Computed values

We ran r2SCAN+rVV10 on monoclinic ZrSe₃ (#11) and found that its volume of the conventional unit cell is 192.6 Å³ and its number of atoms in the cell is 8.

When rhombohedral La₂Co₃Ni (#166) is calculated with DFT-PBEsol, the volume of the conventional unit cell (hexagonal axes, 18 atoms) is 276.7 Å³ and the volume per atom is 15.37 Å³.

When cubic LiCuAl₂ (#225) is calculated with DFT-r2SCAN, the cell volume (16 atoms) is 215.5 Å³.

When monoclinic C₇H₈N₄Se (#4) is calculated with rVV10, the cell volume (Z = 2) is 412.8 Å³.

When KTlHgSnTe4 (I222) is calculated with DFT-PBEsol, the cell volume V is 510.4 Å³ and the number of formula units Z is 2.

We ran r2SCAN+rVV10 on Ca2TeCl2 (R-3m) and found that its cell volume (hexagonal axes, 15 atoms) is 441.0 Å³ and its volume per atom is 29.40 Å³.

We ran r2SCAN+U on Sr3SnV12O32 (Cm) and found that its unit cell volume (96 atoms) is 1361 Å³.

We ran DFT-r2SCAN on trigonal EuPdSbO₆ (#163) and found that its cell volume V (18 atoms) is 235.3 Å³.

We ran EAM (force field) on monoclinic NiAl₃ (#12) and found that its unit cell volume (Z = 2) is 110.9 Å³ and its volume per atom is 13.86 Å³.

We ran DFT-r2SCAN on tetragonal Ba₂Pt₃CuSn₄ (#115) and found that its unit cell volume (Z = 1) is 240.9 Å³.

When orthorhombic Sc₂ZrN (#71) is calculated with rev-vdW-DF2, the unit cell volume is 144.4 Å³, the number of atoms in the cell is 8 and the volume per atom is 18.05 Å³.

We ran WC on CaFe2O4-type NaTi₂O₄ and found that its conventional cell volume (28 atoms) is 290.3 Å³.

When NbN (P-62m) is calculated with HISS, the unit cell volume is 66.90 Å³ and the number of formula units Z is 3.

We ran r2SCAN+rVV10 on monoclinic Sc₃SbSe₃Te₃ (#6) and found that its volume of the unit cell is 280.2 Å³, its number of atoms in the cell is 10 and its volume per atom is 28.02 Å³.

We ran r2SCAN+U on monoclinic Cs₃NpCl₆ (#12) and found that its unit cell volume is 810.8 Å³ and its number of atoms in the cell is 20.

When triclinic C₁₆H₁₃CuIN₂P (#2) is calculated with r2SCAN+rVV10, the cell volume V is 756.8 Å³ and the number of atoms in the cell is 68.

When cubic Zr₂₆Ni₂₇Sn₂₇ (#216) is calculated with DFT-r2SCAN, the cell volume V is 6163 Å³ and the number of atoms in the cell is 320.

We ran rVV10 on cubic Li (#229) and found that its cell volume is 39.54 Å³ and its number of atoms in the cell is 2.

When orthorhombic Hf₃ZrS₈ (#38) is calculated with SevenNet-0 (machine-learned potential), the unit cell volume is 491.9 Å³, the number of formula units Z is 2 and the volume per atom is 20.49 Å³.

We ran r2SCAN+SOC on trigonal SrAl₂SiSn (#156) and found that its volume of the conventional unit cell is 126.2 Å³ and its number of formula units Z is 1.

We ran MACE-MPA-0 (machine-learned potential) on cubic HgSO₄ (#216) and found that its conventional cell volume (24 atoms) is 632.3 Å³.

When cubic Ba₂FeNbO₆ (#225) is calculated with DFT-PBEsol (remark: not the ground state), the unit cell volume is 524.2 Å³ and the number of atoms in the cell is 40.

We ran PET-OMat-S (machine-learned potential) on tetragonal Fe₄Ni (#139) and found that its volume of the unit cell is 115.4 Å³ and its number of atoms in the cell is 10.

When orthorhombic Ba(N₃)₂ (#70) is calculated with DFT-HSE06, the conventional cell volume (56 atoms) is 984.5 Å³ and the volume per atom is 17.58 Å³.

We ran DFT (LDA) on Cd2SiGeAs4 (I-4) and found that its cell volume is 380.2 Å³ and its number of formula units Z is 2.

We ran DFT-r2SCAN on monoclinic Nb₂V₂Si₃ (#12) and found that its unit cell volume (Z = 2) is 202.9 Å³.

When cubic Ti (#229) is calculated with PET-MAD-S 1.6 (machine-learned potential), the unit cell volume is 34.64 Å³ and the number of atoms in the cell is 2.

We ran PET-MAD-S 1.6 (machine-learned potential) on C7Si (P3m1) and found that its volume of the conventional unit cell is 54.21 Å³ and its number of formula units Z is 1.

We ran DFT-r2SCAN on Nb6PtAu (Pm-3) and found that its unit cell volume (8 atoms) is 139.9 Å³.

When LuRu2GeSi (I4mm) is calculated with SevenNet-0 (machine-learned potential), the unit cell volume is 170.7 Å³ and the number of formula units Z is 2.

When hexagonal Ta₂VN₃ (#194) is calculated with DFT-PBEsol, the volume of the unit cell (Z = 2) is 119.2 Å³.

When hexagonal BaTlP (#194) is calculated with r2SCAN+rVV10, the volume of the unit cell is 178.6 Å³, the number of formula units Z is 2 and the volume per atom is 29.77 Å³.